{"compound": "Rb2ThUS6", "space_group": "P21/c", "method": "r2SCAN+rVV10", "energy above hull [meV/atom]": 70, "cohesive energy [eV/atom]": 4.94, "density [g/cm³]": 4.78, "formation energy with spin-orbit coupling [eV/atom]": -1.708}
{"compound": "C4H4CaO6", "space_group": "C2/c", "method": "r2SCAN+rVV10", "energy above hull [meV/atom]": 133, "cohesive energy [eV/atom]": 5.23, "density [g/cm³]": 2.28}